Ga<sub>10</sub>PtY<sub>2</sub> [I4/mmm, no. 139] was studied in r2SCAN meta-GGA, where its calculated density equals 7.25 g/cc.

LiNiTiO4 [C2/c] was studied in r2SCAN+U, where its calculated density equals 4.19 g/cc and its energy above the lowest-energy combination of other phases equals 44 meV atom⁻¹.

amorphous Te<sub>0.58</sub>Sb<sub>0.35</sub>Ge<sub>0.07</sub> was studied in r2SCAN+rVV10 (remark: a learned potential made the glass), where its mass density (ρ) equals 5.77 g/cc.

Within r2SCAN meta-GGA, Pt<sub>7</sub>Ni<sub>2</sub> [P-31m, no. 162] is found to have a calculated density of 18.79 g/cc, an energy above the lowest-energy combination of other phases of -4 meV atom⁻¹, a cohesive energy E<sub>c</sub> of 5.55 eV/atom and a density of states at the Fermi energy of 0.65 per eV per atom.